DFT results

ZnMnTi2O6 [R3], start: HSE06 by G0W0 from HSE06 => G₀W₀(HSE06) fundamental gap 4.11 eV, G0W0/HSE06 lowest spin-allowed direct bandgap 4.11 eV, spin splitting of the conduction band edge (HSE06+G0W0) 0.00 eV, valence band edge spin splitting (HSE06+G0W0) 0.00 eV